Simulation summary

[r2SCAN] rhombohedral NaN₃, uniaxial [0001] strain of +2%: volume = 14.3 Å³/atom
[PBE] monoclinic Sm₂O₃ (remark: 4f moments left out): magnetic moment = 0.00 μB/atom
[r2SCAN+rVV10] Al2 Hg1 Te4 (C2/m, #12): density = 5.65 g/cm³, energy above competing phases = 48 meV/atom, cohesive energy = 3.01 eV/atom [experiment: Al2 Hg1 Te4 (chalcopyrite type, tetragonal, I-4): density = 5.816 g/cm³ (X-ray density)]
[r2SCAN] Ce1 Li1 O1 P1 (P4/nmm, #129): formation energy = -2.14 eV/atom
[r2SCAN] As1 Ta1 (P6̄m2, #187) (remark: doubtful): Drude plasma energy (in the basal plane) = 1.642 eV
[r2SCAN] Ho1 In1 Rh1 (P6̄2m, #189) (remark: 4f moments left out): magnetic moment = 0.00 μB/atom
[PBEsol+DMFT at 1200 K with a fixed double counting, paramagnetic] Co1 Rh2 Zn1 (Fm3̄m, #225), double counting: fixed, kelvin: 1200: paramagnet's gap by DMFT = 0.0 eV, paramagnet's largest lasting local moment along one axis by DMFT = 1.9 μB, largest instantaneous local moment along one axis by DMFT = 2.12 μB
[r2SCAN] Fe5 O8 (C2/m, #12): formation energy = -1.58 eV/atom